Calculated properties

r2SCAN+rVV10 gives P-6m2 TaN(11-20) on P63mc GaN(11-20) a shortest nearest-neighbor distance across the interface of 2.10 Å and an interface dipole potential step ΔV of 0.249 eV.

HSE06+D3(BJ) predicts that La2SeO5 (Aem2, no. 39) has a conduction-band effective mass of 2.13 m_0.

HSE06+SOC predicts that mobile electrons in MgAg2GeS4 (Pmn2_1, no. 31) has a thermopower S with 1e+18 carriers/cm³ at 600 K of -404 μV K⁻¹, a thermopower S with 1e+19 carriers/cm³ at 600 K of -214 μV K⁻¹ and a thermopower S with 1e+20 carriers/cm³ at 600 K of -73 μV K⁻¹.

an estimate of Ce³⁺'s light (r2SCAN+U ΔSCF and a learned potential's force constants, scaled to measurement) predicts that LaAlBr6 (lanthanum aluminum bromide) (C2/c, no. 15) has an estimated Ce³⁺ 5d–4f photoluminescence (PL) energy of 3.38 eV.

r2SCAN+rVV10 gives La3Y3ScSe8 (lanthanum yttrium scandium selenide) (R-3m, no. 166) a mean atomic volume of 27 Å³ per atom.

r²SCAN gives PbCd2S3 (lead cadmium sulfide) (Imm2, no. 44) a lowest optical phonon frequency at Γ (imaginary shown as negative) of 26.89 cm⁻¹, a mean clamped-ion dielectric constant of 5.830 and a long-wavelength index of refraction (isotropic average) of 2.414.

r2SCAN+rVV10 gives the F-43m GaP (110)/R-3 MgTiO3 (01-12) interface a separation work of 0.586 J m-2, a shortest nearest-neighbor distance across the interface of 1.93 Å and an interface dipole potential step ΔV of 0.986 eV.

r²SCAN gives AuMn4C2As (P-6m2, no. 187) a net spin moment of 0.0 μ_B/atom.

r2SCAN with HSE06 band edges gives a Cu vacancy in Cu2AgPS4 (I-42m, no. 121) (in the growth regime where the defect forms most readily) an E_form (E_F at midgap) of -0.60 eV.

r²SCAN predicts that SrNi6Ga12 (R-3m) has a Ni NQCC (absolute value) of 3.60 MHz and a highest ν_NQR(Ni) of 1.87 MHz.

PET-OMAD-S (machine-learned potential) gives Sr8AgN4 (strontium silver nitride) (R-3m, no. 166) a mean atomic volume of 28 Å³ per atom.

r2SCAN+U gives CsCdNpI6 (cesium cadmium neptunium iodide) (C2, no. 5) a net spin moment of 0.4 μ_B/atom.

r²SCAN predicts that the (111) surface of Ti3Sb (Pm-3n) has a work function φ of 3.6 eV.

Boltzmann equation in r2SCAN predicts that AlB2N3 (Imm2, no. 44) (temperature: 300) has a κ_l,avg at T = 300 K (r²SCAN) of 143.0 W/m·K, a worst-direction phonon thermal conductivity k_ph at 300 K (Boltzmann transport, r2SCAN) of 129.80 W/m·K, an anisotropy factor κ_lat(max)/κ_lat(min) at T = 300 K from the BTE with the r2SCAN meta-GGA of 1.27, a mean phonon Γ/ω at 300 K (r2SCAN BTE) of 0.22 % and a relative coherence contribution to the lattice thermal conductivity at 300 K (BTE, r2SCAN) of 0.16 %.

SCAN+rVV10 gives ordered Ga0.5Al0.5Se (P-6m2, no. 187) a m_h* (harmonic average over directions) of 0.402 m_0.

r2SCAN+SOC gives Ba2IClF2 (P4mm, no. 99) a VB spin splitting of 0.00 meV and a conduction-band spin splitting of 0.00 meV.

r2SCAN+DMFT at 600 K gives Ba3MoTcO7 (Cmcm) (double counting: following, bands: r2scan, kelvin: 600) a minimum of the magnetic-ion character at the VBM and at the CBM (DMFT, 0 if gapless or if the gap is set by a wide band) of 0.00 %.

HSE predicts that the quartz-type boron arsenate(10-10) surface (P3_121, no. 152) (O-terminated, with half a layer of O, B (out of BAs), As (out of BAs), half a layer of O, O and O beneath, from the bulk band edges) has a surface electron affinity χ of 4.2 eV.

r2SCAN+rVV10 gives LuHCl2 (P6_3/mmc, no. 194) a calculated direct band gap of 4.60 eV.

r²SCAN predicts that Pt2Cu2Au3 (P-1) has an elastic constant C44 of 41.5 GPa, an elastic constant C55 of 37.4 GPa, an elastic constant C66 of 34.9 GPa, an elastic constant C14 of 7.8 GPa, an elastic constant C15 of -16.2 GPa and an elastic constant C16 of 4.6 GPa.

r²SCAN gives NaPbTaO5 (sodium lead tantalum oxide) (C2/c, no. 15) a convex hull distance ΔE_hull of 149 meV/atom, a cohesion energy of 5.28 eV/atom, a crystallographic density D_x of 6.96 g/cm³ and a formation energy with SOC of -1.997 eV/atom.

r2SCAN+rVV10 predicts that SrHAt (P4/nmm, no. 129) has an electron effective mass in the ab plane of 0.51 m_0 and an effective mass of electrons along the crystallographic c axis of 0.33 m_0.

r2SCAN shifted to the HSE06 gap predicts that Eu3Ir2H12 (europium iridium hydride) (P-3m1, no. 164) has a n(E ⊥ c) at 589 nm of 2.72 and a refractive index n in the crystallographic c direction at λ = 589 nm of 2.96.

r²SCAN predicts that ZrMn6Ga2Sn4 (P6/mmm) has a modulus of the Mn atomic spin moment with SO coupling of 3.65 Bohr magnetons.